Calculated properties

N2W (space group P-6m2); DFT (PBEsol); unit cell volume: 28.25 Å³; number of atoms in the cell: 3
Fe3Ni4 (space group R3); r2SCAN meta-GGA; unit cell volume (hexagonal axes): 234.2 Å³; number of formula units Z: 3